Task: estimate the r2SCAN+U result for NaCu3O4 [Pm-3n].
Answer: magnetization M 0.1 μ_B/atom

Task: estimate the r2SCAN+rVV10 result for cobalt vanadium telluride (CoVTe2) [P21/c].
Answer: magnetization M 0.0 μ_B/atom

Task: estimate the r2SCAN+rVV10 result for sodium tungsten oxide (Na3W2O7) [P21/c].
Answer: magnetization M 0.0 μ_B/atom

Q: What does DFT (r2SCAN) give for radium gallium nitride (Ra3GaN3) [P21/c]?
A: The magnetization M is 0.0 μ_B/atom.

Task: estimate the DFT (r2SCAN) result for Zr2TaC3 [I4/mmm].
Answer: magnetization M 0.0 μ_B/atom

Q: What does hybrid DFT (HSE06) give for the (110) surface of Ba2HoNbO6 [Fm-3m] (11.9 Å film)?
A: The magnetization M is 0.4 μ_B/atom.

Q: What does DFT (r2SCAN) give for aluminum titanium nitride (AlTi3N5) [Pbam]?
A: The magnetization M is 0.0 μ_B/atom.

Q: What does r2SCAN+rVV10 give for AgMnInTe3 [P1] (+3% biaxial strain in the (100) plane)?
A: The magnetization M is 0.0 μ_B/atom.

Q: What does vdW-DF3-opt2 give for PtTe [R-3m]?
A: The magnetization M is 0.0 μ_B/atom.

Q: What does DFT (r2SCAN) give for iron nickel boride (Fe2NiB) [Pnma]?
A: The magnetization M is 1.3 μ_B/atom.

Q: What does HISS give for alpha-Co [P63/mmc] (-2.4% uniaxial strain along [1-100], other dimensions held)?
A: The magnetization M is 1.9 μ_B/atom.
In the lab, unstrained Co (hcp, P63/mmc) shows a saturation moment per atom of 1.7 μB.

Q: What does DFT (r2SCAN) give for the Ca-La-Sc compound Ca2LaSc [P4mm]?
A: The magnetization M is 0.0 μ_B/atom.